At the HSE06 level, BiAs3O6 [Pc] shows a cell volume of 349.6 Å³, a number of atoms in the cell of 20 and a volume per atom of 17.48 Å³. According to r2SCAN, K₂Na₂SiCN₄ [Cm] has a conventional cell volume (Z = 2) of 356.5 Å³. At the r2SCAN level, Mg₂Ir₅SiB₂ [P4/mbm] shows a unit cell volume of 252.2 Å³, a number of atoms in the cell of 20 and a volume per atom of 12.61 Å³. At the SG4 level, copper germanium sulphide (Cu₂GeS₃) [Imm2] shows a volume of the conventional unit cell of 214.5 Å³, a number of formula units Z of 2 and a volume per atom of 17.87 Å³. At the r2SCAN level, Zr₃Rh₃Al [Cmcm] shows a cell volume V of 504.6 Å³ and a number of atoms in the cell of 28. At the MACE-MPA-0 (machine-learned potential) level, HfTaSi₄ [P2/c] shows a volume of the conventional unit cell of 183.0 Å³ and a number of formula units Z of 2. According to PBEsol, KCaSb [P6₃/mmc] has a unit cell volume of 186.4 Å³, a number of formula units Z of 2 and a volume per atom of 31.06 Å³. According to PET-OMAD-S (machine-learned potential), PbBi [C2/m] (remark: doubtful: it relaxed to a cell whose proportions differ from the given one's by over 8%) has a unit-cell volume (16 atoms) of 527.0 Å³. According to LDA, YNi₂Zn₂ [I4/mmm] has a cell volume V of 148.5 Å³, a number of atoms in the cell of 10 and a volume per atom of 14.85 Å³. According to PBEsol, orthorhombic lanthanum orthotantalate has a unit cell volume of 324.2 Å³, a number of formula units Z of 4 and a volume per atom of 13.51 Å³. According to r2SCAN, Ag4Cd2SiGeSe4Te4 [C2] has a unit cell volume of 928.2 Å³ and a number of atoms in the cell of 32. According to rev-vdW-DF2, GeAs₂Te₄ [Cm] has a unit cell volume of 391.9 Å³ and a number of atoms in the cell of 14.